Computed values

compound & space group & case & method & remark & result \\
\hline
InGa2P2Bi & Cm, no. 8 & - & SCAN+rVV10 & - & mean atomic volume 25.0 Å³/atom \\
BiY2Sb & R-3m, no. 166 & - & PBEsol with spin–orbit coupling & - & plasma energy ħω_p 2.7 eV; RMS Fermi speed 0.69 ×10⁶ m/s; ω_log 14 meV; root-mean-square phonon energy ħω_2 weighted by electron–phonon coupling 16 meV; λ⟨(ħω)²⟩ 33 meV²; energy below which phonons contribute 50% of the EPC constant λ 19 meV \\
PtSbAs & P21/c, no. 14 & antimony-121 Mössbauer spectra & r2SCAN meta-GGA & - & Sb isomer shift δ (vs. InSb) -0.12 mm/s; eQV_zz(Sb) -4.57 mm/s; principal component of the electric field gradient at the antimony site 10.4 ×10²¹ V/m²; EFG asymmetry (Sb) 0.48 \\
Co3Se4O10Cl2 & C2/m, no. 12 & - & r2SCAN+U & - & averaged Co self-IFC 139 N/m; averaged Se self-IFC 515 N/m; averaged Cl self-IFC 80 N/m; averaged O self-IFC 226 N/m \\
IrBr3 & C2/m, no. 12 & - & r2SCAN+rVV10 & - & single-crystal elastic constant C44 7.2 GPa; single-crystal elastic constant C55 7.5 GPa; single-crystal elastic constant C66 24.1 GPa; single-crystal elastic constant C15 0.0 GPa; single-crystal elastic constant C25 -0.9 GPa; single-crystal elastic constant C35 -0.5 GPa \\
OsAgAc2O8 & P-1, no. 2 & osmium-189 Mössbauer spectra & r2SCAN meta-GGA & - & Os isomer shift relative to a ¹⁸⁹Ir source -2.16 mm/s \\
Zn4P6ON12 & I-43m & Al on Zn's site, in equilibrium with the phases into which the crystal would decompose & r2SCAN with HSE06 band edges & - & formation energy ΔEf with the Fermi level at the center of the bandgap 1.38 eV \\
IrPTe & Pmn21 & - & r2SCAN meta-GGA & without LO-TO splitting & highest Γ-point phonon frequency 408 cm-1 \\